Computed values

crystal; space group; functional; M_tot (monolayer) [μB per formula unit]; out-of-plane distance between a layer's outermost nuclei [angstrom]; layer strain upon isolation from the bulk [%]; interlayer d-spacing of the bulk [angstrom]; shortest distance between atoms in adjacent layers [angstrom]
CrPSeS3; C2/m; r2SCAN+rVV10; 3; 3.62; 0.0; 6.16; 3.69